PET-MAD-S 1.6 (machine-learned potential) run on zinc-blende InSb [F-43m] finished: volume of the conventional unit cell = 279.8 Å³, number of formula units Z = 4
optB88-vdW run on BaGeCl4 [P4/nmm] finished: conventional cell volume = 327.8 Å³, number of formula units Z = 2
PET-MAD-S 1.6+D3(BJ) (machine-learned potential) run on Ca3Cl3N [#221] finished: cell volume V (7 atoms) = 152.8 Å³
r2SCAN+rVV10 run on LaNiSb2 [P4/nmm] finished: unit-cell volume (8 atoms) = 194.2 Å³
DFT-r2SCAN run on B6Y [#221] finished: conventional cell volume (Z = 1) = 68.39 Å³
DFT (LDA) run on CaRu2P2 [I4/mmm] finished: unit cell volume (10 atoms) = 153.5 Å³
DFT-r2SCAN run on H7SrTa [#11] finished: unit cell volume (18 atoms) = 178.2 Å³
DFT-PBEsol run on L21 Co2GaMn finished: cell volume (16 atoms) = 178.8 Å³
DFT-r2SCAN run on AlV5 [#65] finished: cell volume V = 162.9 Å³, number of atoms in the cell = 12
PW91 run on rock-salt AsGa finished: cell volume V (Z = 4) = 160.0 Å³
DFT-r2SCAN run on AgF5Mg [#2] finished: unit-cell volume = 93.31 Å³, number of atoms in the cell = 7
DFT-r2SCAN run on Al7Cu4Y3 [#12] finished: unit cell volume (28 atoms) = 492.2 Å³, volume per atom = 17.58 Å³